r2SCAN run on YIrGa4Al (P4/mmm) finished: electrons per atom (filled shells, Y 4d) = 2.5, band centre from the Fermi level (filled shells, Y 4d) = -2.95 eV, electrons per atom (filled shells, Ir 5d) = 8.1, band centre from the Fermi level (filled shells, Ir 5d) = -3.34 eV, electrons per atom (filled shells, Ga 4s) = 1.1, band centre from the Fermi level (filled shells, Ga 4s) = -6.87 eV